{"compound": "Zr₃NiPtCuAl₃", "space_group": "P6̄", "method": "r2SCAN", "C11 [GPa]": 233, "C12 [GPa]": 89.2, "C13 [GPa]": 122, "C33 [GPa]": 195, "C44 [GPa]": 100}
{"compound": "Zn2SnGeP4", "space_group": "I-4", "method": "r2SCAN", "mean atomic volume [Å³ per atom]": 21}